Crystal  Space group  Theory  Electronic DOS at the Fermi energy [per eV per atom]
Ni3Ir  Cmmm, No. 65  DFT-r2SCAN  1.00
VWO4  Pbcn, No. 60  r2SCAN+U  0.057
Sc3Pd2CuAl3  P-62m, No. 189  DFT-r2SCAN  0.54
PtAsS4  C2/m, No. 12  r2SCAN+rVV10  0.54
Zr20Si13  P2/m  DFT-r2SCAN  0.46
Sr2PtZnN  P21/m, No. 11  DFT-r2SCAN  0.36
Pd14CuBi  Amm2  DFT-r2SCAN  1.15
In4AlS6  Cc, No. 9  r2SCAN+rVV10  0.15
ScTi2Co2  P4/mbm, No. 127  DFT-r2SCAN  0.88
YPdSi2  Cmcm, No. 63  DFT-r2SCAN  0.31
Fe2RhPt  P4/mmm, No. 123  DFT-r2SCAN  0.55
Hf3ZrAg2  P4mm  DFT-r2SCAN  0.40
ZrTaOs  Imma, No. 74  DFT-r2SCAN  0.73
Ga2Al5  C2/c  DFT-r2SCAN  0.38
AuGe3Te4  Imm2, No. 44  r2SCAN+rVV10  0.30
Zr2NiAl  P21/m  DFT-r2SCAN  0.70